## Ge1 Y2 Zn3 (space group Fmmm, no. 69), neutral neon interstitial, 36 atoms/cell
r²SCAN results
largest atomic shift in the host crystal: 0.589 Å